r²SCAN+rVV10 gives Ba5Bi2O2 (space group C2/m) a slope of Eg versus pressure of -3.3 meV/GPa, a calculated dE_g/d ln V of 0.10 eV, a calculated hydrostatic deformation potential of the lowest direct gap (dE/d ln V) of -0.63 eV and a bulk modulus of 29.5 GPa.

RPA@r²SCAN gives monoclinic TeAsI (space group P2₁/m) a formation enthalpy of -0.19 eV/atom.

r²SCAN + SOC gives mobile holes (h⁺) in monoclinic AsS₂ (space group P2₁) a Seebeck coefficient α for a doping density of 1e+18/cm³ at 600 K of 624 μV K⁻¹, a Seebeck coefficient α for a doping density of 1e+19/cm³ at 600 K of 427 μV K⁻¹, a Seebeck coefficient α for a doping density of 1e+20/cm³ at 600 K of 238 μV K⁻¹ and a Seebeck coefficient α for a doping density of 1e+21/cm³ at 600 K of 88 μV K⁻¹.

r²SCAN predicts that orthorhombic Ta₂NiRhBe₂ (space group Cmcm) has a magnetic moment per atom of 0.00 μB per atom.

r²SCAN + SOC gives CaZnOS (space group Pnma) a valence-band spin-splitting energy of 0.00 meV, a linear-in-k valence-band spin-splitting parameter of 0.00 eV Å, a conduction-band spin splitting Δc of 0.00 meV and a linear spin-splitting coefficient of the conduction band of 0.00 eV Å.

r²SCAN shifted to the HSE06 gap predicts that K5O2Cl (space group I4/mcm) has a long-wavelength refractive index of 1.69, a high-frequency dielectric constant of 2.85, a real refractive index (589 nm) of 1.79, a Δn(λ → ∞) of 0.077, a birefringence at 589 nm of 0.084 and a threshold energy for direct absorption of 1 per micrometer of 2.31 eV.

DD-RSH-CAM gives cubic LiHfPtAl (space group F4̄3m) a calculated largest spacing between adjacent energy levels near the Fermi level of 1.619 eV and a calculated energy separation between the highest filled and lowest empty states of 1.619 eV.

r²SCAN+U+rVV10 gives triclinic Fe₇Sb₁₀O₁₈Cl₈ (space group P1̄) a distance to the convex hull of 0.0 meV per atom, a mass density of 4.77 g/cc and a SOC-corrected formation energy of -1.442 eV/atom.

HSE gives tetragonal MgNaAgSnS₄ (space group I4̄) (under uniaxial strain of +1.6% in the [001] direction) a calculated band gap Eg of 2.60 eV.

r²SCAN predicts that Ca2ScPd4Ga3 (space group P-4m2) has a per-atom electron population of the occupied Ga(4p) states of 2.5 and a gallium 4p band centre (filled states only, Fermi level at zero) of -2.69 eV.

r²SCAN+rVV10 gives monoclinic SrAl₂Br₈ (space group P2/c) a mdh* of 4.5 mₑ, a 300 K effective density of valence-band states NV of 2.4e+20 cm^-3 and a splitting of the top two valence bands of 0.00 eV.

r²SCAN+rVV10 gives Tl2SeBr2Cl4 (space group I4/mmm) a splitting of the top two valence bands of 0.09 eV.

r²SCAN+U+rVV10 predicts that trigonal NiSnBr₆ (space group P3̄1c) has an atomic volume of 28.4 Å³ per atom.

r²SCAN gives Sr2NbN3 (space group Cmc21) a bulk elastic modulus of 89 GPa.

EAM (force field) predicts that tetragonal AuCu₂Ag (space group I4̄m2) has a bulk elastic modulus of 133 GPa.

r²SCAN with HSE06 band edges gives crystalline MoNi on amorphous HfO2 with 2 O/nm² between them (remark: a learned potential made the glass; doubtful) a hole barrier height of 3.618 eV.

r²SCAN gives tetragonal YAu₂Zn₆ (space group P4/mmm) a lightness (L*) of 86, an a* coordinate in CIELAB color space of -2, a b* coordinate in CIELAB colour space of 4 and a chroma in the CIE L*a*b* colour space of 5.

r²SCAN+rVV10 with HSE06 band edges gives rhombohedral RbErO₂(0001) covered by cubic CeO₂(111) (remark: 4f levels left out) a valence band lineup (CeO₂ measured from RbErO₂) of -2.01 eV and a conduction band lineup (CeO₂ measured from RbErO₂) of -3.63 eV.

r²SCAN+rVV10 predicts that trigonal Nb₃SCl₇ (space group P3m1) has an in-plane electron effective mass m*ab of 6.5 mₑ and an effective electron mass in the c direction of 1.8 mₑ.

r²SCAN gives monoclinic Ti₄Zn₃Al₂ (space group C2/m) an atomic volume of 15.7 Å³ per atom.

HSE predicts that cubic PtBiSb (space group P2₁3) has a calculated band gap Eg of 0.00 eV.

GGA-PBEsol predicts that rhombohedral KAgF₆ (space group R3̄m) has a min. optical phonon freq. at Γ (imag. as negative) of -46.97 cm-1, an average high-frequency dielectric constant of 2.926 and an orientationally averaged refractive index in the long-wavelength limit of 1.710.

r²SCAN+rVV10 gives the (110) surface of AgCr2Te4 (space group Fd-3m) (ending in half a plane of Cr over Te) an E_vac − EF of 4.56 eV.

r²SCANh gives cubic HfMo₂ (space group Fd3̄m) a magnetic moment per atom of 0.00 μB per atom.